Simulation summary

Zr5Ru4Pd (P4/mmm) | r²SCAN | resistivity times mean free path along worst axis 15.3 ×10⁻¹⁶ Ω m²
Ag3CrO4F (P-43m), electrons | r2SCAN + spin-orbit coupling (remark: The undoped crystal's own electrons and holes change the coefficient by 10 μV/K or more up to 10¹⁸ per cm³ at 900 K, and the second set's often at heavier doping and lower temperature too. Those values hang on the gap, and on giving electrons and holes the same relaxation time. r2SCAN usually makes a gap too narrow. HSE06 gives these bands a gap of 2.45 eV) | Seebeck coefficient at 300 K (doping 1e+18 per cm³) -680 μV/K | Seebeck coefficient at 300 K (doping 1e+19 per cm³) -482 μV/K | Seebeck coefficient at 300 K (doping 1e+20 per cm³) -287 μV/K | Seebeck coefficient at 300 K (doping 1e+21 per cm³) -120 μV/K
stenonite (Sr₂Al(CO₃)F₅), temp. 300 K | r²SCAN | cubic forces at classical thermal displacements percent of harmonic 14 | four phonon percent of heat carrying phonons scattering 13 | tunnelling percent of conductivity 28
MgHg3Te4 (P-43m), Hg on Mg's site, in the growth that favours it most | r2SCAN+rVV10 with HSE06 band edges (remark: Its formation energy is below zero at every Fermi level, so either the crystal takes up this defect in bulk, or a competing phase that would limit it isn't listed) | formation energy with Fermi level at valence band top (charge +2) 0.55 eV | formation energy with Fermi level at valence band top (charge 0) -0.11 eV
K₂SiO₃ (Cmce) | r²SCAN | net magnetic moment 0.00 μB/atom
ZrPd5Ga (P4/mmm), -2% uniaxial strain along [001] | GGA-PBEsol | density of states within about 0.2 eV of the Fermi level 0.170 states/eV per atom | uniaxial stress, positive in tension -2.749 GPa
NbS2 (R-3m) | r2SCAN+rVV10 | states at the Fermi level per eV per atom of its element (Nb 4d) 1.32 | states at the Fermi level per eV per atom of its element (S 3p) 0.24
Fr₂RaZn₃F₁₂ (R3̄m) | r²SCAN | quadrupole coupling size (Zn) 6.46 MHz | highest NQR line (Zn) 1.76 MHz
AgPb₃Se₃Br (211) (Pm3̄m) | r2SCAN+rVV10 (remark: perhaps lowered by a distortion) | surface energy 0.29 J/m2
TiPt₁₄Cu (P4/mmm) | r²SCAN | electrons per atom (filled shells, Ti 3d) 2.7 | band centre from the Fermi level (filled shells, Ti 3d) -3.08 eV | electrons per atom (filled shells, Pt 5d) 8.9 | band centre from the Fermi level (filled shells, Pt 5d) -3.48 eV | electrons per atom (filled shells, Cu 3d) 9.7 | band centre from the Fermi level (filled shells, Cu 3d) -2.31 eV
B1 KH, temp. 300 K | r²SCAN | lattice thermal conductivity 7.9 W/(m K) | isotopically pure lattice thermal conductivity 8.2 W/(m K) | lattice thermal conductivity in 100 nm grains 5.4 W/(m K) | lattice thermal diffusivity 5.8 mm²/s | isochoric heat capacity 1.37 MJ/(m³ K) | heat capacity weighted anharmonic linewidth percent of frequency 5.1
GaBN₂ (P6̄m2), under 2 GPa | rev-vdW-DF2 | mean electron effective mass 0.47 m_e